First-principles data

crystal & space group & method & result \\
\hline
CoSiGe & P4/nmm, tetragonal & DFT (r2SCAN) & unit cell volume 80.95 Å³; number of formula units Z 2 \\
Ag2S (silver sulfide) & P212121, orthorhombic & HISS & cell volume (Z = 4) 222.6 Å³; volume per atom 18.55 Å³ \\
Cs2GeF6 (cesium hexafluorogermanate) & P-3m1, trigonal & DFT (LDA) & cell volume 146.8 Å³; number of formula units Z 1 \\
Mo3Te3S & R-3, rhombohedral & rev-vdW-DF2 & volume of the conventional unit cell (hexagonal axes) 1004 Å³; number of formula units Z 6 \\